Simulation summary

Calculations on Sc2CoPd intermetallic (P4/mmm) with DFT-r2SCAN yield an electric field gradient Vzz at Sc of 0.42 ×10²¹ V/m², an electric field gradient asymmetry η at the scandium nucleus of 0.00, a magnitude of the Sc quadrupole coupling constant of 2.26 MHz, a position of the highest-frequency peak in the scandium NQR spectrum of 0.483 MHz, an electric field gradient Vzz at Co of 1.16 ×10²¹ V/m² and an electric field gradient asymmetry η at the cobalt nucleus of 0.00.
With DFT-r2SCAN, we obtain for Ti4SnSb (titanium tin antimonide) (I4mm) an electric field gradient Vzz at Sn of -2.43 ×10²¹ V/m², an electric field gradient asymmetry η at the tin nucleus of 0.23, an electric field gradient Vzz at Sb of -1.35 ×10²¹ V/m², an electric field gradient asymmetry η at the antimony nucleus of 0.34, a magnitude of the Sb quadrupole coupling constant of 17.7 MHz and a position of the highest-frequency peak in the antimony NQR spectrum of 5.19 MHz.
With DFT-r2SCAN, we obtain for CsBaPO4 (Pnma) an electric field gradient Vzz at Cs of 4.74 ×10²¹ V/m², an electric field gradient asymmetry η at the cesium nucleus of 0.49, a magnitude of the Cs quadrupole coupling constant of 0.393 MHz, a position of the highest-frequency peak in the cesium NQR spectrum of 0.082 MHz, an electric field gradient Vzz at Ba of -9.91 ×10²¹ V/m² and an electric field gradient asymmetry η at the barium nucleus of 0.42.
With DFT-r2SCAN, we obtain for Sr3Cu2 intermetallic (R-3) an electric field gradient Vzz at Cu of -2.43 ×10²¹ V/m², an electric field gradient asymmetry η at the copper nucleus of 0.73, a magnitude of the Cu quadrupole coupling constant of 12.9 MHz and a position of the highest-frequency peak in the copper NQR spectrum of 7.00 MHz.
With DFT-r2SCAN, we obtain for YSc2Ga6 intermetallic (P6/mmm) an electric field gradient Vzz at Ga of 3.64 ×10²¹ V/m², an electric field gradient asymmetry η at the gallium nucleus of 0.70, a magnitude of the Ga quadrupole coupling constant of 15.1 MHz and a position of the highest-frequency peak in the gallium NQR spectrum of 8.12 MHz.
With DFT-r2SCAN, we obtain for Ba3Y2MoO9 (barium yttrium molybdenum oxide) (C2/c) an electric field gradient Vzz at Y of 0.65 ×10²¹ V/m², an electric field gradient asymmetry η at the yttrium nucleus of 0.28, an electric field gradient Vzz at Mo of 1.81 ×10²¹ V/m², an electric field gradient asymmetry η at the molybdenum nucleus of 0.63, a magnitude of the Mo quadrupole coupling constant of 0.964 MHz and a position of the highest-frequency peak in the molybdenum NQR spectrum of 0.271 MHz.
With DFT-r2SCAN, we obtain for Sr(AsF6)2 (Pm-3m) an electric field gradient Vzz at As of 3.00 ×10²¹ V/m², an electric field gradient asymmetry η at the arsenic nucleus of 0.00, a magnitude of the As quadrupole coupling constant of 22.6 MHz and a position of the highest-frequency peak in the arsenic NQR spectrum of 11.3 MHz.
Calculations on TaNb2Ge (I-4) with DFT-r2SCAN yield an electric field gradient Vzz at Ta of -15.4 ×10²¹ V/m², an electric field gradient asymmetry η at the tantalum nucleus of 0.57, a magnitude of the Ta quadrupole coupling constant of 1183 MHz, a position of the highest-frequency peak in the tantalum NQR spectrum of 245 MHz, an electric field gradient Vzz at Ge of 6.63 ×10²¹ V/m² and an electric field gradient asymmetry η at the germanium nucleus of 0.35.
With DFT-r2SCAN, we obtain for Sr2Cu3Si5 (strontium copper silicide) (Ibam) an electric field gradient Vzz at Sr of 2.66 ×10²¹ V/m², an electric field gradient asymmetry η at the strontium nucleus of 0.36, a magnitude of the Sr quadrupole coupling constant of 19.6 MHz and a position of the highest-frequency peak in the strontium NQR spectrum of 3.24 MHz.
Calculations on Ni3TiSn2(PO4)6 (R3) with r2SCAN+U yield an electric field gradient Vzz at Ti of 1.45 ×10²¹ V/m², an electric field gradient asymmetry η at the titanium nucleus of 0.00, a magnitude of the Ti quadrupole coupling constant of 8.65 MHz and a position of the highest-frequency peak in the titanium NQR spectrum of 1.85 MHz.
With DFT-r2SCAN, we obtain for CeHfFe2H6 (cerium hafnium iron hydride) (R-3m) an electric field gradient Vzz at H of 0.65 ×10²¹ V/m², an electric field gradient asymmetry η at the hydrogen nucleus of 0.48, a magnitude of the H quadrupole coupling constant of 0.045 MHz and a position of the highest-frequency peak in the hydrogen NQR spectrum of 0.039 MHz.
Calculations on FeSi-type ZrSb with DFT-r2SCAN yield an electric field gradient Vzz at Zr of 2.97 ×10²¹ V/m², an electric field gradient asymmetry η at the zirconium nucleus of 0.00, a magnitude of the Zr quadrupole coupling constant of 12.7 MHz, a position of the highest-frequency peak in the zirconium NQR spectrum of 3.80 MHz, an electric field gradient Vzz at Sb of -5.12 ×10²¹ V/m² and an electric field gradient asymmetry η at the antimony nucleus of 0.00.
With DFT-r2SCAN, we obtain for LiLa4CuO8 (Cmmm) an electric field gradient Vzz at Li of 0.134 ×10²¹ V/m², an electric field gradient asymmetry η at the lithium nucleus of 0.06, a magnitude of the Li quadrupole coupling constant of 0.129 MHz, a position of the highest-frequency peak in the lithium NQR spectrum of 0.065 MHz, an electric field gradient Vzz at Cu of -17.0 ×10²¹ V/m² and an electric field gradient asymmetry η at the copper nucleus of 0.01.
With DFT-r2SCAN, we obtain for PbPa2MoO8 (lead protactinium molybdenum oxide) (Cmmm) an electric field gradient Vzz at Pb of 20.0 ×10²¹ V/m², an electric field gradient asymmetry η at the lead nucleus of 0.77, an electric field gradient Vzz at Mo of 1.99 ×10²¹ V/m², an electric field gradient asymmetry η at the molybdenum nucleus of 0.91, a magnitude of the Mo quadrupole coupling constant of 1.06 MHz and a position of the highest-frequency peak in the molybdenum NQR spectrum of 0.284 MHz.
With DFT-r2SCAN, we obtain for Sc8NiAu2 (C2/m) an electric field gradient Vzz at Ni of 2.56 ×10²¹ V/m², an electric field gradient asymmetry η at the nickel nucleus of 0.64, a magnitude of the Ni quadrupole coupling constant of 10.0 MHz and a position of the highest-frequency peak in the nickel NQR spectrum of 5.34 MHz.
With DFT-r2SCAN, we obtain for ordered In0.25Ga0.75N (P3m1) an electric field gradient Vzz at In of 3.33 ×10²¹ V/m², an electric field gradient asymmetry η at the indium nucleus of 0.00, a magnitude of the In quadrupole coupling constant of 62.1 MHz and a position of the highest-frequency peak in the indium NQR spectrum of 10.3 MHz.